{"compound": "In₂BNAs₂", "space_group": "P3m1", "method": "r²SCAN", "calculated band gap [eV]": 0.0}
{"compound": "CoScBN", "space_group": "P4/nmm", "method": "r²SCAN", "site moments (Co) [μB]": 0.12}
{"compound": "Bi₂PtPdSr", "space_group": "P2₁/m", "method": "r2SCAN+rVV10", "elastic constant (C46) [GPa]": -3.9}
{"compound": "V₂CoS₆", "space_group": "C2/m", "method": "r2SCAN+rVV10", "mean on site force constant (Co) [N/m]": 203, "mean on site force constant (V) [N/m]": 253, "mean on site force constant (S) [N/m]": 154}
{"compound": "AgHg2InSe4", "space_group": "I-42m", "system": "-2% biaxial strain in the (001) plane", "method": "SCAN+rVV10", "volume [Å³/atom]": 28}
{"compound": "Ga₂Se₂S", "space_group": "Imm2", "method": "r2SCAN+rVV10", "formation energy [eV/atom]": -0.7}
{"compound": "InPdAgO₄", "space_group": "Imma", "method": "r²SCAN", "mean on site force constant (Ag) [N/m]": 68, "mean on site force constant (Pd) [N/m]": 543, "mean on site force constant (In) [N/m]": 252, "mean on site force constant (O) [N/m]": 196}
{"compound": "BeSiSb2", "space_group": "I-42d", "method": "r2SCAN and r2SCAN+rVV10", "remark": "signs depend on the cell's orientation", "electrons' part of the Pockels coefficient (r63) [pm/V]": -1.35, "electrons' part of the Pockels coefficient (r41) [pm/V]": -1.37}